First-principles data

Th2Tl in I4/mcm | r²SCAN | ratio of absorption cross-section to particle volume for a small sphere suspended in water at wavelengths of 400 to 700 nm 16 μm²/μm³ | ratio of absorption cross-section to particle volume for a small sphere suspended in water at wavelengths of 700 to 1350 nm 3.8 μm²/μm³
Ba2GeO4 in Pnma, No. 62 | r²SCAN | theoretical E_gap 5.00 eV
Mg2InVN4 in Pmn2_1, No. 31 | r²SCAN | stiffness matrix element C44 63.1 GPa | stiffness matrix element C55 66.9 GPa | stiffness matrix element C66 59.8 GPa
BaGaBi3 in Pmn21 | r2SCAN+rVV10 | interband part of Im ε(ω) at a photon energy of 3 eV 15 | interband part of Im ε(ω) at a photon energy of 5 eV 5.8
Ga3AlN2Sb2 in R3m | LDA (remark: doubtful: it includes the strain energy of another functional's geometry) | enthalpy of formation 0.03 eV/atom
junction between Ga0.125In0.875As and InP0.375As0.625 (substrate: InP(001)) | HSE06 + SOC | CBO (InP0.375As0.625 relative to Ga0.125In0.875As) 0.167 eV | VBO (Ga0.125In0.875As relative to InP0.375As0.625) 0.161 eV | theoretical band gap of Ga0.125In0.875As 0.369 eV | theoretical band gap of InP0.375As0.625 0.697 eV
W5Mn in Cmmm, No. 65 | SevenNet-l3i5 (machine-learned potential) | lowest ω_opt(Γ) (< 0 if imaginary) 70.90 1/cm
CaCu3Ga2Ta2O12 in Pn-3, No. 201, at 600 K | r²SCAN | median mean free path Λ of thermal energy carriers 25 nm | median group speed of heat-conducting phonon modes 3.4 km s⁻¹ | median relaxation time of heat-carrying phonons 6.4 ps
scheelite-type LuVO4 (001) surface in I4_1/a, No. 88 | r²SCAN | surface energy γ 0.86 J/m2
Mn3Ge2 in R-3m | r²SCAN | max. atomic moment 3.21 Bohr magnetons | magnetization 0.00 T | magnitude of the spin polarization at the Fermi level 0.00 % | lowest energy among non-FM spin configurations, referenced to FM -96 meV per magnetic atom
orthorhombic SiS2 in Ibam, No. 72, substitutional B impurity at the Si site | HSE06 | charge-state transition level (0/1−) referenced to the VBM 1.10 eV | charge-state transition level (0/1−) under the CBM 2.74 eV
Y3BiO7 in Cmcm, No. 63 | r²SCAN | enthalpy of formation -2.99 eV/atom
NiGa3(NO2)4(NO3)16 (111) surface in P1, No. 1 | r2SCAN+rVV10 (remark: may be polar) | surface energy γ 0.27 J/m2
Ba2CaP2 in P2_1/c, No. 14, n-type conduction | HSE06 + SOC | thermopower S with 1e+18 carriers/cm³ at 900 K -679 μV K⁻¹ | thermopower S with 1e+19 carriers/cm³ at 900 K -481 μV K⁻¹ | thermopower S with 1e+20 carriers/cm³ at 900 K -284 μV K⁻¹ | thermopower S with 1e+21 carriers/cm³ at 900 K -103 μV K⁻¹
V2Co9Ga in P4/mmm | r²SCAN | DOS at the Fermi level 0.73 per eV per atom
Mn2Al8C5 in R-3m | r²SCAN | max. atomic moment 4.01 Bohr magnetons | magnetization 0.00 T | magnitude of the spin polarization at the Fermi level 0.00 % | lowest energy among non-FM spin configurations, referenced to FM -77 meV per magnetic atom
Rh(111)/LaPt2(111) junction | r2SCAN+rVV10 | ideal work of separation 4.01 J/m2 | shortest film–substrate distance 2.36 Å | ΔΦ (Rh relative to LaPt2) 1.72 eV
C13H15NO4Zn in P-1 | r2SCAN+rVV10 | conduction-band effective mass at 4° from the c axis 5.6 m0 | electron effective mass at 5° from the normal to the ac plane 9.1 m0
YMnC2 in P6_3/mmc, No. 194 | r²SCAN | mean Bader basin volume V_Bader of Y 13.7 Å3 | mean Bader basin volume V_Bader of Mn 11.2 Å3 | mean Bader basin volume V_Bader of C 12.3 Å3
SrAl2Se4 in Cccm, No. 66, substitutional Tb impurity at the Sr site, in the growth that favours it most | r2SCAN+rVV10 with HSE06 band edges | defect formation enthalpy with the Fermi energy at midgap 0.41 eV
LaAl8 in I4/mmm, No. 139 | r²SCAN | DOS at the Fermi level 0.45 per eV per atom
LaPd2Au10 in Fmmm, No. 69 | r²SCAN | per-atom electron population of the occupied La(5d) states 1.9 | La 5d-band center vs. E_F (occupied states) -3.57 eV | per-atom electron population of the occupied La(4f) states 0.2 | La 4f-band center vs. E_F (occupied states) -2.58 eV | per-atom electron population of the occupied Pd(4d) states 9.4 | Pd 4d-band center vs. E_F (occupied states) -2.53 eV
Sr2CoSbO6 in C2/m, No. 12 | r2SCAN+U | theoretical density 6.06 g/cc
TiSi2O3N2 in Cmcm, No. 63 | r²SCAN | theoretical E_gap 2.25 eV
Mo3WO12 in P1, +3% biaxial strain in the (001) plane | r²SCAN (remark: doubtful: two programs disagree under PBEsol) | mean biaxial stress (tension positive) 0.682 GPa
FeTa2F12 in P-1, No. 2 | r2SCAN+U+rVV10 | frequency of the highest phonon mode 740 1/cm | highest zone-centre LO frequency 739 1/cm | mean phonon frequency 295 1/cm | Debye temperature θ_D from the average phonon frequency 565 K | largest gap in the vibrational density of states (VDOS) 99 1/cm | ZPVE 54.8 meV per atom
alpha-AlF3 in R-3c, No. 167, interstitial Fe, in the growth that favours it most | r2SCAN with HSE06 band edges | formation energy E_f of the defect with charge -3 for a Fermi level at the top of the valence band 37.19 eV
Ca3Zn2Ge4 (110) surface in C2/m, No. 12, 11.7 Å film | HSEsol | work function 3.33 eV
Zn4Te3Se in P-43m, No. 215, Se 3d core electrons, reference: 2H-NbSe2, in space group 194 | r²SCAN | binding energy below the valence band edge 53.87 eV | binding energy shift ΔE_B 0.77 eV | initial-state contribution to the core-level shift 0.14 eV | screening contribution to the core-level shift 0.63 eV
Mg(BF4)3 in P6_3/m, No. 176 | r2SCAN+rVV10 | stiffness matrix element C11 25.0 GPa | stiffness matrix element C12 17.6 GPa | stiffness matrix element C13 14.9 GPa | stiffness matrix element C33 122 GPa | stiffness matrix element C44 19.9 GPa
BaAu2GeTe4 (001) surface in I222, No. 23, top layer AuTe2, then BaGe | r2SCAN+rVV10 | half the trace of the surface stress tensor (tensile positive) 0.8 N/m
NaH2AsO4·H2O in P2_1/m, No. 11 | HSE06 | theoretical lowest direct bandgap 6.17 eV | theoretical band gap with SOC 6.12 eV